Calculated properties

BaV2P2 (I4/mmm) | r2SCAN+SOC | conventional cell volume: 197.3 Å³ | number of formula units Z: 2
Mg3SnS4 (P4/mmm) | HSE12s | conventional cell volume (Z = 1): 156.2 Å³ | volume per atom: 19.52 Å³
Be2PbSiAs4 (I-4) | DFT-r2SCAN | conventional cell volume: 336.8 Å³ | number of atoms in the cell: 16
Ti3CrMn4 (P4/mmm) | DFT-PBEsol | conventional cell volume (Z = 1): 97.48 Å³ | volume per atom: 12.18 Å³
Ti2S (P6_3/mmc) | PET-MAD-S 1.6 (machine-learned potential) | conventional cell volume (6 atoms): 96.32 Å³ | volume per atom: 16.05 Å³
silica (Fd-3m) | DFT (LDA) | conventional cell volume: 404.9 Å³ | number of atoms in the cell: 24
C14 zirconium dialuminide (P6_3/mmc) | SCAN | conventional cell volume: 210.7 Å³ | number of formula units Z: 4
La3GaC (Pm-3m) | HSE03 | conventional cell volume (Z = 1): 140.3 Å³